With DFT-r2SCAN, we obtain for NbF [P-1] an enthalpy of formation of -2.02 eV atom⁻¹. Calculations on rhombohedral CsF9Ni2Ra2 [R3m, rhombohedral] with r2SCAN+U yield an electron density-of-states effective mass of 14 m₀, an effective density of states in the conduction band at 300 K of 1.4e+21 cm^-3, a gap to the next-higher conduction band in the same spin channel of 0.05 eV, an energy of the opposite-spin conduction band minimum above the CBM of 0.02 eV, a mh of 49 m₀ and a mdh* of 19 m₀. With DFT-r2SCAN, we obtain for MgHfZnSn [Pmmm] a DOS at EF of 0.35 per eV per atom. Calculations on trigonal potassium yttrium tetrafluoride (KYF4) [P3_1, trigonal] with DFT-r2SCAN yield an average atomic basin volume of potassium from Bader analysis of 19.3 Å^3, an average atomic basin volume of yttrium from Bader analysis of 12.1 Å^3 and an average atomic basin volume of fluorine from Bader analysis of 16.3 Å^3. Calculations on a sheet of trigonal Al2Br3P3Si2 [P31m, trigonal] (4L) with sX-LDA (remark: doubtful) yield an E_vac − E_CBM of 4.22 eV. Calculations on tetragonal Ge4Ir3La2Rh [P-4m2, tetragonal] with DFT-r2SCAN yield a shear elastic modulus of 55.0 GPa, an elastic modulus of 148 GPa, a Poisson coefficient of 0.34, a calculated density of 11.1 g/cm^3, a bulk modulus (K) of 157 GPa and a universal anisotropy factor AU of 0.10. With r2SCAN+rVV10 with HSE06 band edges, we obtain for a vacancy on the Se sublattice in monoclinic Ag2CdSSe3Si [Cm, monoclinic] (2a site (0.67, 0, 0.24), most favorable growth conditions for the defect) an E_form (EF at midgap) of 1.73 eV. With r2SCAN+rVV10, we obtain for triclinic C5H9CuNO5 [P-1, triclinic] an electron density-of-states effective mass of 14 m₀, an effective density of states in the conduction band at 300 K of 1.4e+21 cm^-3, a gap to the next-higher conduction band in the same spin channel of 2.58 eV, a mdh* of 21 m₀, a VB effective density of states at 300 K of 2.4e+21 cm^-3 and a separation of the two highest valence bands in the VBM spin channel of 0.36 eV.